Crystal & Symmetry & Theory & Volume of the conventional unit cell [Å³] & Number of atoms in the cell \\
\hline
CdSn5O6 & Cm & PBE & 442.8 & 24 \\